Calculated properties

- La$_4$P$_3$Se (space group #139): PBEsol unit cell volume (16 atoms) 429.1 Å³, volume per atom 26.82 Å³
- D022-TiGa3 (space group I4/mmm): PBE unit cell volume 128.0 Å³, number of formula units Z 2
- NaLi$_3$PtO$_4$ (space group #1): PBEsol unit cell volume 199.0 Å³, number of formula units Z 2, volume per atom 11.05 Å³
- CuRuBr$_6$ (space group #12): rev-vdW-DF2 (remark: doubtful) unit cell volume 420.5 Å³, number of formula units Z 2, volume per atom 26.28 Å³
- Ti$_2$V (space group #63): MACE-MPA-0 (machine-learned potential) unit cell volume 189.4 Å³, number of formula units Z 4
- Si$_4$GeSn$_3$ (space group #160): GFN1-xTB (tight binding) unit cell volume (hexagonal axes) 624.0 Å³, number of formula units Z 3, volume per atom 26.00 Å³
- scheelite-type AgTcO4 (space group I41/a): r2SCAN unit cell volume 324.7 Å³, number of atoms in the cell 24
- CdRuTe$_4$ (space group #10): r2SCAN unit cell volume 169.4 Å³, number of atoms in the cell 6
- ordered In$_{0.25}$Ga$_{0.75}$As (space group #6): HSE06 unit cell volume (8 atoms) 194.1 Å³
- Y$_5$Co$_4$C$_8$Cl$_2$ (space group #38): PBE unit cell volume 587.5 Å³, number of atoms in the cell 38
- zinc blende CdSe: SCAN+rVV10 unit cell volume (Z = 4) 227.2 Å³
- NbZr$_2$TiN$_2$ (space group #38): PBEsol unit cell volume (Z = 2) 170.2 Å³
- tetragonal MgF$_2$: PET-OMat-S (machine-learned potential) unit cell volume (Z = 2) 68.15 Å³
- Ni$_7$PtAl$_4$ (space group #6): r2SCAN unit cell volume (12 atoms) 140.4 Å³
- Co$_3$O$_4$ (space group #43): r2SCAN+U unit cell volume 671.4 Å³, number of formula units Z 8
- Ti$_4$C$_3$As (space group #12): SCAN+rVV10 unit cell volume (Z = 2) 186.0 Å³
- VTaC$_2$ (space group #174): PET-OMat-S (machine-learned potential) unit cell volume (Z = 3) 132.3 Å³, volume per atom 11.02 Å³
- Pt$_4$Se$_3$Cl$_2$ (space group #15): r2SCAN+rVV10 unit cell volume (Z = 4) 781.2 Å³
- HfV$_2$In$_4$ (space group #139): PBEsol unit cell volume (Z = 2) 263.4 Å³
- Sr$_2$La$_6$Li$_3$Mg (space group #107): PBEsol unit cell volume 789.3 Å³, number of atoms in the cell 24
- VPt (space group #221): r2SCAN unit cell volume 30.22 Å³, number of atoms in the cell 2
- Fe$_5$Co$_4$Ni (space group #123): PBE unit cell volume 115.1 Å³, number of formula units Z 1, volume per atom 11.51 Å³
- Zr$_6$GaSi (space group #200): HSE06 unit cell volume (Z = 1) 163.4 Å³, volume per atom 20.42 Å³
- La$_2$Y$_2$Sb$_3$Bi (space group #139): r2SCAN unit cell volume (Z = 2) 529.8 Å³, volume per atom 33.11 Å³